{"compound": "Fe14GaGe", "space_group": "Cmmm", "method": "DFT (r2SCAN)", "heat of formation [eV/atom]": -0.04}
{"compound": "In2Pb2As", "space_group": "P-4m2", "method": "r2SCAN+rVV10", "heat of formation [eV/atom]": 0.08}
{"compound": "CeTh3Bi4", "space_group": "Cmmm", "method": "r2SCAN+rVV10", "heat of formation [eV/atom]": -0.85}
{"compound": "KNaAg2C4N4", "space_group": "P2/m", "method": "DFT (PBEsol)", "heat of formation [eV/atom]": 0.09}
{"compound": "Cs2PbCdSe4", "space_group": "C2", "method": "DFT (r2SCAN)", "heat of formation [eV/atom]": -0.89}
{"compound": "CsGdCdTe3", "space_group": "Cmcm", "method": "r2SCAN+rVV10", "heat of formation [eV/atom]": -1.29}
{"compound": "CsKIn2F6", "space_group": "Pc", "method": "DFT (r2SCAN)", "heat of formation [eV/atom]": -2.74}
{"compound": "ScZr2Zn", "space_group": "I4/mmm", "method": "DFT (r2SCAN)", "heat of formation [eV/atom]": -0.17}
{"compound": "Ta4VW", "space_group": "Pmmm", "system": "2 + 2 superlattice", "method": "PET-OMAD-S (machine-learned potential)", "heat of formation [eV/atom]": -0.02}
{"compound": "Ru2Al9", "space_group": "P21/c", "method": "DFT (r2SCAN)", "heat of formation [eV/atom]": -0.38}
{"compound": "SrAg2MnV2O8", "space_group": "C2/c", "method": "r2SCAN+U", "heat of formation [eV/atom]": -2.12}
{"compound": "MnRu4Ga3", "space_group": "I4/mmm", "method": "DFT (r2SCAN)", "heat of formation [eV/atom]": -0.34}
{"compound": "CaLaON", "space_group": "Pmma", "method": "DFT (r2SCAN)", "heat of formation [eV/atom]": -2.25}
{"compound": "Nb2Ni7", "space_group": "C2/m", "method": "DFT (r2SCAN)", "heat of formation [eV/atom]": -0.24}
{"compound": "CaAuGa2", "space_group": "Cmcm", "method": "DFT (r2SCAN)", "heat of formation [eV/atom]": -0.63}
{"compound": "AgCu7", "space_group": "P4/mmm", "method": "hybrid DFT (HSE06)", "heat of formation [eV/atom]": 0.04}